DFT results

When Au₄GaAl in P4/mmm, #123 is calculated with r2SCAN, the absolute value of eQV_zz/h at the aluminum nucleus is 1.80 MHz and the highest zero-field quadrupole resonance frequency of the Al nuclei is 0.540 MHz.